{"compound": "BaY2CuO5 (Y211)", "space_group": "Pnma", "method": "r²SCAN+U", "ΔE_hull [meV atom⁻¹]": 0.0, "density ρ [g cm⁻³]": 6.18, "experiment": "density = 6.22 g/cm³ (single crystal, X-ray density, single-crystal X-ray diffraction)"}
{"compound": "Rh5Ir", "space_group": "Amm2", "method": "r²SCAN", "spectral width of the hyperbolic regime [eV]": 0.00, "mean imaginary dielectric constant ε₂ due to interband transitions at wavelengths of 800 to 2500 nm": 75}
{"compound": "Nb3P", "space_group": "I-4", "method": "phonons alone in PBEsol, at 300 K", "electron λ_mfp(300 K) [nm]": 1.3}
{"compound": "K3O4Tc", "space_group": "Pmn2_1", "method": "r²SCAN", "n-type DOS effective mass [m0]": 12, "effective DOS Nc (T = 300 K) [cm⁻³]": 1.1e+21, "E_CB2 − E_CB1 [eV]": 0.00, "hole eff. mass [m0]": 5.8, "effective hole mass for density of states calculations [m0]": 5.1, "valence band effective density of states Nv at room temperature [cm⁻³]": 2.9e+20}
{"compound": "Cs2F6KMn", "space_group": "Fm-3m", "method": "rVV10", "magnetization M [Bohr magnetons per atom]": 0.40}
{"compound": "Pt3Se7TeTi", "space_group": "Cm", "system": "(001) biaxial strain, ε = +0.8%", "method": "r²SCAN+D3(BJ)", "maximum distance from Te to its first-shell neighbors [Å]": 2.886, "perpendicular strain ε⊥ along the (001) normal [%]": -0.453}
{"compound": "B5Ca3La3O15", "space_group": "P6_3mc", "system": "calculated at 600 K", "method": "r²SCAN", "50% thermal conductivity accumulation frequency at 100 nm grain size [cm^-1]": 50, "90% thermal conductivity accumulation frequency at 100 nm grain size [cm^-1]": 254}
{"compound": "AgAuBa2Zn", "space_group": "P2_1/m", "method": "r²SCAN", "Ba-5d N(EF) per eV per Ba atom": 0.81, "Ag-4d N(EF) per eV per Ag atom": 0.029, "Au-5d N(EF) per eV per Au atom": 0.033, "Zn-3d N(EF) per eV per Zn atom": 0.004}
{"compound": "In3Nb", "space_group": "Fmmm", "method": "GGA-PBEsol", "average volume per atom [Å³/atom]": 20.3}
{"compound": "BaS5Sn2 (010)", "space_group": "Pccn", "system": "outermost layer a half layer of BaS, subsurface S, from the bulk band edges", "method": "r²SCAN+rVV10", "surface ionization energy [eV]": 5.47}
{"compound": "Co3Ga2Nb", "space_group": "P4/mmm", "method": "r²SCAN", "principal EFG component Vzz at the Nb site [×10²¹ V/m²]": 2.45, "EFG asymmetry (Nb)": 0.00, "Nb NQCC (absolute value) [MHz]": 19.0, "highest zero-field quadrupole resonance frequency of the Nb nuclei [MHz]": 3.16, "principal EFG component Vzz at the Ga site [×10²¹ V/m²]": -1.86, "EFG asymmetry (Ga)": 0.00}
{"compound": "beta-gallium oxide", "system": "H in an interstitial position adjacent to a substitutional Sn impurity at the Ga site (H_{i}–Sn_{Ga})", "method": "HSE", "pairing energy (> 0 is attractive) for Fermi level at the host's own trapped hole's level [eV]": -0.40, "pairing energy (> 0 is attractive) for Fermi energy at mid-gap [eV]": -0.40, "pairing energy (> 0 is attractive) for Fermi energy at the conduction band edge [eV]": 0.05, "pairing energy (> 0 is attractive) for neutral defects [eV]": 0.05}
{"compound": "Cu2GaInSe4", "space_group": "I-42m", "method": "r²SCAN + spin-orbit coupling", "remark": "The undoped crystal's own electrons and holes change the coefficient by 10 μV/K or more up to 10¹⁹ per cm³ at 300 K, up to 10¹⁹ at 600 K and up to 10²⁰ at 900 K, and the second set's often at heavier doping and lower temperature too. Those values, of which some even have their sign reversed, hang on the gap, and on giving electrons and holes the same relaxation time. r2SCAN usually makes a gap too narrow. HSE06 gives these bands a gap of 0.78 eV", "intrinsic thermopower at room temperature [μV/K]": -131, "intrinsic thermopower at 600 K [μV/K]": -84, "intrinsic thermopower at 900 K [μV/K]": -73}
{"compound": "CuK2NbS4", "space_group": "Fddd", "method": "HSE", "calculated band-gap energy [eV]": 2.99}
{"compound": "CoMnNiSb", "space_group": "F-43m", "method": "r²SCAN", "magnetization M [Bohr magnetons per atom]": 1.51}
{"compound": "As2BeNaZn", "space_group": "C2/m", "method": "r²SCAN", "electron effective mass along a direction 9° from [001] [m0]": 0.28, "electron effective mass along b [m0]": 0.42, "me* at 9° from the (100) plane normal [m0]": 0.67}